DFT results

calcium monoaluminate (CaAl2O4) (Fd3̄m, cubic) / r2SCAN, harmonic / upper-to-lower edge frequency ratio of the lowest phonon band gap (r2SCAN, 1 if no gap): 1.01 / phonon zero-point energy computed with the r2SCAN functional: 77.9 meV atom⁻¹ / harmonic vibrational entropy at 298 K from r2SCAN: 101.5 J/(mol K) [observed: CaAl2O4 (P21/c): standard entropy = 114.22 J/(mol K) (298 K)]
CsAg₃Hg₂SnAs₄Te₂Se₁₀ (C2, monoclinic), element: Cs / r2SCAN+rVV10, harmonic / upper-to-lower edge frequency ratio of the lowest phonon band gap (r2SCAN, 1 if no gap): 1.12 / phonon zero-point energy computed with the r2SCAN functional: 22.0 meV atom⁻¹ / harmonic vibrational entropy at 298 K from r2SCAN: 1051 J/(mol K) / Cs phonon band center from r2SCAN: 36 cm-1 / cesium mean force constant ⟨F⟩ calculated with r2SCAN: 12 N/m / 1D u_rms(Cs) at 0 K (r2SCAN): 0.0631 Å